DFT results

## Al5P2As3 (space group I-4m2), +2% biaxial strain in the (110) plane
DFT (PBEsol) results
remark: without LO-TO splitting
highest-frequency Γ mode without LO–TO splitting: 434 cm⁻¹

## TlInF3 (space group C2/m)
PET-MAD-S 1.6 (machine-learned potential) results
remark: without LO-TO splitting
highest-frequency Γ mode without LO–TO splitting: 405 cm⁻¹

## BiRhTiO6 (space group P312)
r2SCAN meta-GGA results
remark: without LO-TO splitting
highest-frequency Γ mode without LO–TO splitting: 645 cm⁻¹

## Sr2CuAl (space group R3m)
DFT (PBEsol) results
remark: without LO-TO splitting
highest-frequency Γ mode without LO–TO splitting: 255 cm⁻¹